Task: estimate the r²SCAN result for Ruddlesden-Popper Ba2ZrO4 (I4/mmm).
Answer: maximum phonon frequency 777 cm⁻¹, ωLO,max at Γ 643 cm⁻¹, mean vibrational frequency 252 cm⁻¹, ΘD from the first moment of the phonon DOS 483 K, widest phononic band gap 32 cm⁻¹ and vibrational zero-point energy 46.8 meV atom⁻¹

Task: estimate the r²SCAN result for Ba2AuScO4 (P4/mmm).
Answer: maximum phonon frequency 735 cm⁻¹, ωLO,max at Γ 681 cm⁻¹, mean vibrational frequency 252 cm⁻¹, ΘD from the first moment of the phonon DOS 483 K, widest phononic band gap 42 cm⁻¹ and vibrational zero-point energy 46.9 meV atom⁻¹

Q: What does r²SCAN+rVV10 give for MnCsS3 (P-1, No. 2) (remark: may be too low, without LO-TO splitting)?
A: The maximum phonon frequency is 457 cm⁻¹.

Task: estimate the r²SCAN result for BeCu2GeS4 (I-42m, No. 121).
Answer: maximum phonon frequency 562 cm⁻¹, ωLO,max at Γ 561 cm⁻¹, mean vibrational frequency 255 cm⁻¹, ΘD from the first moment of the phonon DOS 489 K, widest phononic band gap 77 cm⁻¹ and vibrational zero-point energy 47.4 meV atom⁻¹

Task: estimate the r²SCAN+rVV10 result for Ag2In2TeS3 (C2).
Answer: maximum phonon frequency 336 cm⁻¹, ωLO,max at Γ 336 cm⁻¹, mean vibrational frequency 154 cm⁻¹, ΘD from the first moment of the phonon DOS 295 K, widest phononic band gap 35 cm⁻¹ and vibrational zero-point energy 28.6 meV atom⁻¹

Q: What does r²SCAN+rVV10 give for CaSc2Te4 (P2/m)?
A: The maximum phonon frequency is 265 cm⁻¹, the ωLO,max at Γ is 265 cm⁻¹, the mean vibrational frequency is 132 cm⁻¹, the ΘD from the first moment of the phonon DOS is 253 K, the widest phononic band gap is 0 cm⁻¹ and the vibrational zero-point energy is 24.5 meV atom⁻¹.

Task: estimate the r²SCAN+rVV10 result for ThCuRbS3 (Cmcm, No. 63).
Answer: maximum phonon frequency 347 cm⁻¹, mean vibrational frequency 165 cm⁻¹, ΘD from the first moment of the phonon DOS 316 K, widest phononic band gap 46 cm⁻¹, vibrational zero-point energy 30.7 meV atom⁻¹ and isochoric specific heat capacity (298 K) 0.294 J g⁻¹ K⁻¹

Task: estimate the r²SCAN+rVV10 result for Sn2S3O12 (R-3, No. 148).
Answer: maximum phonon frequency 1301 cm⁻¹, ωLO,max at Γ 1301 cm⁻¹, mean vibrational frequency 497 cm⁻¹, ΘD from the first moment of the phonon DOS 953 K, widest phononic band gap 270 cm⁻¹ and vibrational zero-point energy 92.4 meV atom⁻¹

Q: What does r²SCAN give for Ni4ScAs2 (P42/mnm, No. 136)?
A: The maximum phonon frequency is 312 cm⁻¹, the mean vibrational frequency is 188 cm⁻¹, the ΘD from the first moment of the phonon DOS is 360 K, the widest phononic band gap is 0 cm⁻¹, the vibrational zero-point energy is 34.9 meV atom⁻¹ and the isochoric specific heat capacity (298 K) is 0.377 J g⁻¹ K⁻¹.

Task: estimate the r²SCAN+U result for Li2FeF5 (C2/c).
Answer: maximum phonon frequency 652 cm⁻¹, ωLO,max at Γ 652 cm⁻¹, mean vibrational frequency 303 cm⁻¹, ΘD from the first moment of the phonon DOS 581 K, widest phononic band gap 0 cm⁻¹ and vibrational zero-point energy 56.3 meV atom⁻¹

Task: estimate the r²SCAN result for stannite GaZn2CuSe4.
Answer: maximum phonon frequency 260 cm⁻¹, ωLO,max at Γ 260 cm⁻¹, mean vibrational frequency 155 cm⁻¹, ΘD from the first moment of the phonon DOS 297 K, widest phononic band gap 0 cm⁻¹ and vibrational zero-point energy 28.8 meV atom⁻¹

Q: What does r²SCAN give for SnMgF4 (P-1, No. 2)?
A: The maximum phonon frequency is 559 cm⁻¹, the ωLO,max at Γ is 559 cm⁻¹, the mean vibrational frequency is 255 cm⁻¹, the ΘD from the first moment of the phonon DOS is 489 K, the widest phononic band gap is 0 cm⁻¹ and the vibrational zero-point energy is 47.4 meV atom⁻¹.

Q: What does r²SCAN give for γ-tantalum oxynitride?
A: The maximum phonon frequency is 1039 cm⁻¹, the ωLO,max at Γ is 1039 cm⁻¹, the mean vibrational frequency is 384 cm⁻¹, the ΘD from the first moment of the phonon DOS is 736 K, the widest phononic band gap is 0 cm⁻¹ and the vibrational zero-point energy is 71.4 meV atom⁻¹.

Task: estimate the r²SCAN result for BiGaPd2Zr2 (I-42d, No. 122).
Answer: maximum phonon frequency 225 cm⁻¹, ωLO,max at Γ 225 cm⁻¹, mean vibrational frequency 147 cm⁻¹, ΘD from the first moment of the phonon DOS 282 K, widest phononic band gap 0 cm⁻¹ and vibrational zero-point energy 27.3 meV atom⁻¹

Q: What does r²SCAN+U give for goethite (iron oxyhydroxide) (Pnma, No. 62)?
A: The maximum phonon frequency is 3436 cm⁻¹, the ωLO,max at Γ is 3436 cm⁻¹, the mean vibrational frequency is 699 cm⁻¹, the ΘD from the first moment of the phonon DOS is 1342 K, the widest phononic band gap is 2292 cm⁻¹ and the vibrational zero-point energy is 130.1 meV atom⁻¹.

Q: What does r²SCAN give for L10 MnIr (P4/mmm)?
A: The maximum phonon frequency is 289 cm⁻¹, the mean vibrational frequency is 179 cm⁻¹, the ΘD from the first moment of the phonon DOS is 344 K, the widest phononic band gap is 0 cm⁻¹, the vibrational zero-point energy is 33.4 meV atom⁻¹ and the isochoric specific heat capacity (298 K) is 0.189 J g⁻¹ K⁻¹.